orthorhombic SrZn2Ti2O7 in #44 was studied in r²SCAN, where its F_vib including zero-point energy at 50 K equals 64 meV atom⁻¹, its F_vib including zero-point energy at 100 K equals 62 meV atom⁻¹, its F_vib including zero-point energy at 200 K equals 53 meV atom⁻¹, its F_vib including zero-point energy at 298 K equals 35 meV atom⁻¹, its F_vib including zero-point energy at 600 K equals -54 meV atom⁻¹ and its F_vib including zero-point energy at 1000 K equals -228 meV atom⁻¹.
Within r2SCAN+U, DyNi(SO4)(OH)3 in Pnma is found to have a F_vib including zero-point energy at 50 K of 137 meV atom⁻¹, a F_vib including zero-point energy at 100 K of 135 meV atom⁻¹, a F_vib including zero-point energy at 200 K of 128 meV atom⁻¹, a F_vib including zero-point energy at 298 K of 116 meV atom⁻¹, a F_vib including zero-point energy at 600 K of 48 meV atom⁻¹ and a F_vib including zero-point energy at 1000 K of -89 meV atom⁻¹.
rhombohedral CoSc2TiO6 in #146 was studied in r2SCAN+U, where its F_vib including zero-point energy at 50 K equals 68 meV atom⁻¹, its F_vib including zero-point energy at 100 K equals 67 meV atom⁻¹, its F_vib including zero-point energy at 200 K equals 60 meV atom⁻¹, its F_vib including zero-point energy at 298 K equals 46 meV atom⁻¹, its F_vib including zero-point energy at 600 K equals -33 meV atom⁻¹ and its F_vib including zero-point energy at 1000 K equals -193 meV atom⁻¹.
Within r2SCAN+rVV10, orthorhombic Hg3Te2S in #36 is found to have a F_vib including zero-point energy at 50 K of 15 meV atom⁻¹, a F_vib including zero-point energy at 100 K of 4 meV atom⁻¹, a F_vib including zero-point energy at 200 K of -33 meV atom⁻¹, a F_vib including zero-point energy at 298 K of -82 meV atom⁻¹, a F_vib including zero-point energy at 600 K of -275 meV atom⁻¹ and a F_vib including zero-point energy at 1000 K of -591 meV atom⁻¹.
Within r²SCAN, MgSiO3 post-perovskite in Cmcm is found to have a F_vib including zero-point energy at 50 K of 91 meV atom⁻¹, a F_vib including zero-point energy at 100 K of 91 meV atom⁻¹, a F_vib including zero-point energy at 200 K of 87 meV atom⁻¹, a F_vib including zero-point energy at 298 K of 78 meV atom⁻¹, a F_vib including zero-point energy at 600 K of 20 meV atom⁻¹ and a F_vib including zero-point energy at 1000 K of -109 meV atom⁻¹.
hexagonal Li8CoO6 in #185 was studied in r2SCAN+U, where its F_vib including zero-point energy at 50 K equals 77 meV atom⁻¹, its F_vib including zero-point energy at 100 K equals 76 meV atom⁻¹, its F_vib including zero-point energy at 200 K equals 72 meV atom⁻¹, its F_vib including zero-point energy at 298 K equals 60 meV atom⁻¹, its F_vib including zero-point energy at 600 K equals -8 meV atom⁻¹ and its F_vib including zero-point energy at 1000 K equals -154 meV atom⁻¹.
triclinic SrCaYBiO6 in #2 was studied in r²SCAN, where its F_vib including zero-point energy at 50 K equals 54 meV atom⁻¹, its F_vib including zero-point energy at 100 K equals 52 meV atom⁻¹, its F_vib including zero-point energy at 200 K equals 41 meV atom⁻¹, its F_vib including zero-point energy at 298 K equals 21 meV atom⁻¹, its F_vib including zero-point energy at 600 K equals -79 meV atom⁻¹ and its F_vib including zero-point energy at 1000 K equals -269 meV atom⁻¹.
Sc3S4 in C2/m was studied in r²SCAN, where its F_vib including zero-point energy at 50 K equals 43 meV atom⁻¹, its F_vib including zero-point energy at 100 K equals 41 meV atom⁻¹, its F_vib including zero-point energy at 200 K equals 29 meV atom⁻¹, its F_vib including zero-point energy at 298 K equals 8 meV atom⁻¹, its F_vib including zero-point energy at 600 K equals -99 meV atom⁻¹ and its F_vib including zero-point energy at 1000 K equals -300 meV atom⁻¹.
tetragonal SrRuO4 in #141 was studied in r²SCAN, where its F_vib including zero-point energy at 50 K equals 59 meV atom⁻¹, its F_vib including zero-point energy at 100 K equals 56 meV atom⁻¹, its F_vib including zero-point energy at 200 K equals 41 meV atom⁻¹, its F_vib including zero-point energy at 298 K equals 18 meV atom⁻¹, its F_vib including zero-point energy at 600 K equals -90 meV atom⁻¹ and its F_vib including zero-point energy at 1000 K equals -289 meV atom⁻¹.
NiSiTe in Pca21 was studied in r²SCAN, where its F_vib including zero-point energy at 50 K equals 38 meV atom⁻¹, its F_vib including zero-point energy at 100 K equals 35 meV atom⁻¹, its F_vib including zero-point energy at 200 K equals 20 meV atom⁻¹, its F_vib including zero-point energy at 298 K equals -5 meV atom⁻¹, its F_vib including zero-point energy at 600 K equals -124 meV atom⁻¹ and its F_vib including zero-point energy at 1000 K equals -340 meV atom⁻¹.
Within r²SCAN, monoclinic CaScAlSiO6 in #5 is found to have a F_vib including zero-point energy at 50 K of 83 meV atom⁻¹, a F_vib including zero-point energy at 100 K of 83 meV atom⁻¹, a F_vib including zero-point energy at 200 K of 76 meV atom⁻¹, a F_vib including zero-point energy at 298 K of 64 meV atom⁻¹, a F_vib including zero-point energy at 600 K of -7 meV atom⁻¹ and a F_vib including zero-point energy at 1000 K of -154 meV atom⁻¹.
Within r²SCAN, monoclinic Na2S2O3 in #14 is found to have a F_vib including zero-point energy at 50 K of 70 meV atom⁻¹, a F_vib including zero-point energy at 100 K of 67 meV atom⁻¹, a F_vib including zero-point energy at 200 K of 54 meV atom⁻¹, a F_vib including zero-point energy at 298 K of 33 meV atom⁻¹, a F_vib including zero-point energy at 600 K of -67 meV atom⁻¹ and a F_vib including zero-point energy at 1000 K of -253 meV atom⁻¹.